GeNSc2 (R-3m); DFT-r2SCAN; E_hull: 115 meV per atom; cohesive energy: 5.60 eV/atom; electronic density of states at the Fermi level N(E_F): 0.26 per eV per atom; Sommerfeld parameter γ from the bare DOS at E_F: 2.44 mJ/(mol K²); density: 4.78 g/cm³